Computed values

Sr₂(VO)₃(SeO₃)₅ (#62) by LAK -> unit cell volume (Z = 4) 1655 Å³
barium nickelate (BaNiO₃) (#221) by DFT-HSE06 (remark: doubtful) -> unit cell volume (Z = 1) 61.28 Å³, volume per atom 12.26 Å³
Na₃HCl₂ (#164) by r²SCAN+rVV10 -> unit cell volume 114.9 Å³, number of atoms in the cell 6, volume per atom 19.14 Å³
Nb₈V₂Ge₇ (#162) by DFT-PBE -> unit cell volume 279.0 Å³, number of atoms in the cell 17, volume per atom 16.41 Å³
Pb₂SSe (#123) by WC -> unit cell volume (4 atoms) 110.2 Å³
Bi2ScO4Br (P4/mmm) by DFT-r2SCAN -> unit cell volume 131.7 Å³, number of atoms in the cell 8
Pa2GeAs2 (P4/nmm) by DFT-PBEsol -> unit cell volume 219.9 Å³, number of atoms in the cell 10, volume per atom 21.99 Å³
Sr₂Ca₂MgAg (#2) by DFT-r2SCAN -> unit cell volume (Z = 2) 459.4 Å³
Ba₂InGa₃ (#8) by DFT-PBEsol -> unit cell volume 316.8 Å³, number of formula units Z 2
Ba₁₆AcCu₇TaTe₇O₄₈ (#83) by r²SCAN+U -> unit cell volume (Z = 1) 1129 Å³
Mn₁₄VCo (#123) by DFT-PBEsol -> unit cell volume 167.6 Å³, number of atoms in the cell 16
FeCoPt (#44) by DFT-PBEsol -> unit cell volume (Z = 2) 74.56 Å³
In₄Ga₃AlSb₈ (#115) by DFT-PBEsol -> unit cell volume 506.4 Å³, number of atoms in the cell 16, volume per atom 31.65 Å³
Ca₂Pt₂GaSn₃ (#8) by DFT-HSE06 -> unit cell volume (16 atoms) 350.3 Å³, volume per atom 21.90 Å³
Mg₃Si₆P₈ (#212) by DFT-r2SCAN -> unit cell volume 1438 Å³, number of atoms in the cell 68
BN (P-6m2) by r²SCAN+rVV10 -> unit cell volume 35.11 Å³, number of atoms in the cell 4, volume per atom 8.777 Å³